DFT results

compound  space group  system  functional  MLIP-BTE mean free path Λ50 at 50% thermal conductivity accumulation at 300 K [nm]
bismuth orthotantalate  C2/c  temperature: 300  Boltzmann equation in PET-OMAD (on a structure that the potential relaxed and DFT didn't)  7.5